Computed values

When n-type carriers in C₄H₁₄O₆P₂Sn [P2₁/c] is calculated with r²SCAN + SOC, the Seebeck coefficient at 900 K (doping 1e+18 per cm³) is -740 μV/K, the Seebeck coefficient at 900 K (doping 1e+19 per cm³) is -541 μV/K, the Seebeck coefficient at 900 K (doping 1e+20 per cm³) is -343 μV/K and the Seebeck coefficient at 900 K (doping 1e+21 per cm³) is -145 μV/K.

When a-Pb₀.₅Zr₀.₅O₁.₅ is calculated with r²SCAN+rVV10 (remark: a learned potential made the glass), the harmonic heat capacity (500 K) is 0.332 J/(g K) and the harmonic heat capacity (600 K) is 0.340 J/(g K).

We ran HISS+SOC on the Ag₂CdGeSe₂Te₂ (110) surface [Fmm2] (6.1 Å film) and found that its surface electron affinity is 4.1 eV.

We ran DFT-r2SCAN on Ti8Nb6Al [R-3] and found that its states at the Fermi level per eV per atom of its element (Ti 3d) is 0.98, its states at the Fermi level per eV per atom of its element (Nb 4d) is 0.73 and its states at the Fermi level per eV per atom of its element (Al 3p) is 0.14.

When Zr₂NiRuBi₂ [I4̄2d] (at 300 K) is calculated with DFT-r2SCAN, the cubic forces at classical thermal displacements percent of harmonic is 13, the four phonon percent of heat carrying phonons scattering is 4 and the tunnelling percent of conductivity is 2.

When a tetragonal TaO₂(110)/cubic NbC(100) junction is calculated with r²SCAN+rVV10, the work of separation is 1.21 J/m², the shortest distance across is 2.10 Å and the contact potential is 0.14 eV.

We ran DFT-r2SCAN on Sc₃NiZn [Cmcm] and found that its largest spin moment within a sphere is 0.27 μB.

We ran DFT-r2SCAN on Cs5H3F2 [C2/m] (+2.4% biaxial strain in the (001) plane) and found that its static dielectric constant is 10.

When Ca₂BiTaO₆ [Cmc2₁] is calculated with DFT-HSE06, the computed band gap is 4.3 eV.

When Mg on In's site in CdInPS [R3m] (in the growth that favours it most) is calculated with r²SCAN+rVV10 with HSE06 band edges, the formation energy with Fermi level at valence band top (charge 0) is 1.97 eV and the formation energy with Fermi level at valence band top (charge -1) is 2.02 eV.

We ran DFT-r2SCAN on NbPd₂Ge₃ [Pmc2₁] and found that its states at the Fermi level is 0.36 per eV per atom.

When Ni(111) on TiSi(210) (FeB structure) is calculated with r²SCAN+rVV10 (remark: this method failed its lab check), the work of separation is 3.93 J/m², the work of adhesion (at most twice the metal's surface energy) is 3.93 J/m² and the contact angle is 54 degrees.